Compound; Symmetry; Functional; Result
monoclinic NbCuF8; #4; r2SCAN+rVV10; unit cell volume (20 atoms) 258.0 Å³
PbZn2CdSSe3; Pmm2; PBEsol; "conventional cell volume 211.1 Å³; number of formula units Z 1"
rhombohedral Al4Cd7CaAs4S8; #160; r2SCAN+rVV10; volume of the unit cell (hexagonal axes, Z = 3) 1760 Å³
monoclinic BiSb3Se2Te4; #6; PET-OMAD-S+D3(BJ) (machine-learned potential); "cell volume 284.6 Å³; number of formula units Z 1; volume per atom 28.46 Å³"
Cs4Pb4BrCl11; Pm; PBEsol; "cell volume V 654.0 Å³; number of formula units Z 1"
Re2S3Se; R3m; rVV10; unit-cell volume (hexagonal axes, 36 atoms) 686.3 Å³
triclinic PuCsHBr6; #1; r2SCAN+rVV10; "volume of the unit cell (Z = 1) 323.5 Å³; volume per atom 35.94 Å³"
YMgAl4; P-3m1; r²SCAN; volume of the conventional unit cell (12 atoms) 230.6 Å³
monoclinic In3AgBa6; #11; r²SCAN; unit cell volume (Z = 2) 803.8 Å³
antifluorite K2S; -; PBEsol; cell volume (12 atoms) 390.8 Å³
monoclinic PuO6S; #14; r2SCAN+rVV10; cell volume V (Z = 4) 476.8 Å³
tetragonal Sr4PBiS; #107; r²SCAN; conventional cell volume (14 atoms) 496.4 Å³
PdC10N2H10Cl4; C2/m; r2SCAN+rVV10; "cell volume 607.5 Å³; number of atoms in the cell 54"
Ca2MgPAs; Cmc21; LDA; "volume of the unit cell (20 atoms) 461.6 Å³; volume per atom 23.08 Å³"
orthorhombic AgBa; #63; r²SCAN; "volume of the conventional unit cell (8 atoms) 291.5 Å³; volume per atom 36.44 Å³"
monoclinic Cu2Pb2Br7; #12; r2SCAN+rVV10; "volume of the conventional unit cell (Z = 2) 710.8 Å³; volume per atom 32.31 Å³"
triclinic C8H6Cl2O2; #2; r2SCAN+rVV10; conventional cell volume (36 atoms) 391.7 Å³
Na2GeSi; C2/c; r²SCAN; "unit cell volume 769.9 Å³; number of formula units Z 8"
monoclinic Ta6CrO16; #6; r²SCAN; "unit cell volume 270.2 Å³; number of atoms in the cell 23"
monoclinic TiCs2Cl4F2; #12; r2SCAN+rVV10; unit cell volume (18 atoms) 493.6 Å³
RbNaHg2Cl6; Pmn21; r2SCAN+rVV10; "unit cell volume 509.6 Å³; number of formula units Z 2"
ZnSnCl6; R-3; rMS-RPBEl; "cell volume (hexagonal axes) 612.1 Å³; number of formula units Z 3; volume per atom 25.50 Å³"
B1 InAs; -; MACE-MPA-0 (machine-learned potential); "unit cell volume 187.1 Å³; number of atoms in the cell 8; volume per atom 23.39 Å³"
orthorhombic Pb3O5C; #62; r²SCAN; "volume of the conventional unit cell 1175 Å³; number of formula units Z 8"
cubic K4ICl3; #221; LDA; "unit cell volume 252.6 Å³; number of formula units Z 1"
orthorhombic InNi2La2; #65; r²SCAN; "cell volume 231.2 Å³; number of atoms in the cell 10"
hexagonal ErOHSe; #186; r2SCAN+rVV10; unit cell volume (8 atoms) 123.1 Å³
orthorhombic Al2GaB2P5; #44; PBEsol; cell volume V (Z = 2) 327.9 Å³
tetragonal AlGa2AgLa; #119; PBEsol; "cell volume V 198.7 Å³; number of formula units Z 2"
rhombohedral NiCoHfSi3; #160; PET-OMat-S (machine-learned potential); "unit cell volume (hexagonal axes) 262.9 Å³; number of formula units Z 3; volume per atom 14.60 Å³"
rhombohedral Al3In2N5; #166; PBEsol; "volume of the unit cell (hexagonal axes) 299.9 Å³; number of formula units Z 3; volume per atom 9.996 Å³"
half-Heusler CoTiSb; -; LAK; unit cell volume (Z = 4) 207.8 Å³